MgSi(BO3)2 in R-3 (at 600 K) was studied in r²SCAN, where its frequency at which the normalised accumulated lattice thermal conductivity for 100 nm crystallites reaches 50% equals 186 1/cm and its frequency at which the normalised accumulated lattice thermal conductivity for 100 nm crystallites reaches 90% equals 441 1/cm.